{"compound": "CaMgAl", "space_group": "No. 74", "method": "r²SCAN", "mean Bader charge (Ca) [e]": 1.27, "mean Bader charge (Mg) [e]": 0.95, "mean Bader charge (Al) [e]": -2.21}
{"compound": "stannite Cu2ZnGeTe4", "method": "HSE06 with spin–orbit coupling", "mean electron effective mass [m_e]": 0.24}
{"compound": "BaIn2P2", "space_group": "No. 11", "method": "HSE06 with spin–orbit coupling", "undoped Seebeck coefficient with scattering by density of states (600 K) [μV/K]": -587, "undoped Seebeck coefficient with scattering by density of states (900 K) [μV/K]": -398}
{"compound": "WNiPt", "space_group": "No. 44", "method": "r²SCAN", "states at the Fermi level [per eV per atom]": 0.54}
{"compound": "GdMgFe2O6", "space_group": "P1", "method": "r2SCAN+U", "net magnetic moment [μB/atom]": 0.30}
{"compound": "KAuS5", "space_group": "No. 72", "method": "r²SCAN", "shear modulus [GPa]": 7.0, "Young's modulus [GPa]": 18.2, "Poisson ratio": 0.30, "density [g/cm³]": 3.67, "hydrostatic bulk modulus [GPa]": 14.4, "universal anisotropy index": 0.84}
{"compound": "non-crystalline Si53N31H16 (ρ = 2.322 g/cm³)", "method": "r2SCAN with HSE06's shift", "remark": "a learned potential made the glass; this method failed a lab check: refractive index", "refractive index at 633 nm": 2.851}
{"compound": "Mg2Ir2Ge3", "space_group": "No. 12", "method": "r²SCAN", "formation energy [eV/atom]": -0.40}
{"compound": "FeCo5Ga4", "space_group": "P4/mmm", "method": "r²SCAN", "volume [Å³/atom]": 11.6}
{"compound": "FrKMnBr4", "space_group": "P21/m", "method": "r2SCAN+U+rVV10", "nearest neighbours (Mn–Br) [Å]": 2.47, "nearest neighbours (K–Br) [Å]": 3.26, "nearest neighbours (Fr–Br) [Å]": 3.57}
{"compound": "Bi2IrVTe6", "space_group": "No. 12", "method": "r2SCAN+rVV10", "formation energy [eV/atom]": -0.25}
{"compound": "SrSnTeO6", "space_group": "P312", "method": "r²SCAN", "static dielectric constant": 8.7}
{"compound": "RhNi4", "space_group": "No. 87", "system": "(110) facet, 11.9 Å film", "method": "r2SCAN+rVV10", "work function [eV]": 4.49}
{"compound": "amorphous Ta65La35 oxide", "method": "r2SCAN+rVV10", "remark": "a learned potential made the glass; this method failed its lab check; its conductivities tend to be low", "Allen-Feldman thermal conductivity (100 K) [W/(m K)]": 0.350, "Allen-Feldman thermal conductivity (150 K) [W/(m K)]": 0.459, "Allen-Feldman thermal conductivity (200 K) [W/(m K)]": 0.537, "Allen-Feldman thermal conductivity (250 K) [W/(m K)]": 0.594, "Allen-Feldman thermal conductivity (400 K) [W/(m K)]": 0.689, "Allen-Feldman thermal conductivity (500 K) [W/(m K)]": 0.719}
{"compound": "CaMg8Ag4", "space_group": "No. 139", "method": "r²SCAN", "interband ε2 (3 eV)": 5.8, "interband ε2 (5 eV)": 2.2}
{"compound": "CuAl2AsTe2", "space_group": "No. 119", "method": "PET-OMat-S (machine-learned potential)", "remark": "without LO-TO splitting", "highest zone-center phonon frequency [cm-1]": 353}
{"compound": "Ga2AlTe3", "space_group": "C2/m", "method": "r2SCAN+rVV10", "elastic constant (C44) [GPa]": 11.9, "elastic constant (C55) [GPa]": 12.6, "elastic constant (C66) [GPa]": 17.6, "elastic constant (C15) [GPa]": 7.0, "elastic constant (C25) [GPa]": 5.7, "elastic constant (C35) [GPa]": 9.9}
{"compound": "Sn2TeI2", "space_group": "No. 166", "method": "r2SCAN+rVV10 shifted to the HSE06 gap", "refractive index at 589 nm (across c)": 4.81, "refractive index at 589 nm (along c)": 4.59}
{"compound": "Sr3Zn2Ga", "space_group": "No. 123", "method": "r²SCAN", "electrons per atom (filled shells, Zn 3d)": 10, "band centre from the Fermi level (filled shells, Zn 3d) [eV]": -7.21, "electrons per atom (filled shells, Ga 4s)": 1.7, "band centre from the Fermi level (filled shells, Ga 4s) [eV]": -5.61, "electrons per atom (filled shells, Ga 4p)": 2.9, "band centre from the Fermi level (filled shells, Ga 4p) [eV]": -1.03}
{"compound": "BaMgAg2Au", "space_group": "No. 44", "method": "r²SCAN", "field gradient Vzz (Ba) [×10²¹ V/m²]": 3.36, "field gradient's asymmetry (Ba)": 0.50, "quadrupole coupling size (Ba) [MHz]": 19.2, "highest NQR line (Ba) [MHz]": 9.97, "field gradient Vzz (Mg) [×10²¹ V/m²]": 0.26}
{"compound": "Ag3FeV2O8", "space_group": "No. 15", "method": "r2SCAN+U shifted to the HSE06 gap", "refractive index at long wavelengths": 2.29, "electronic permittivity": 5.25, "refractive index at 589 nm": 2.43, "birefringence at long wavelengths": 0.062, "birefringence at 589 nm": 0.092, "Abbe number": 11}
{"compound": "L10 MnGa", "method": "r²SCAN", "shear modulus [GPa]": 69, "Young's modulus [GPa]": 168}
{"compound": "Sc6SnGe2S3", "space_group": "No. 12", "method": "r²SCAN", "permittivity at 633 nm (ε1)": 4.3, "permittivity at 633 nm (ε2)": 15}
{"compound": "SrAs3", "space_group": "C2/m", "method": "r2SCAN+rVV10", "nearest neighbours (As–As) [Å]": 2.45, "nearest neighbours (Sr–As) [Å]": 3.12}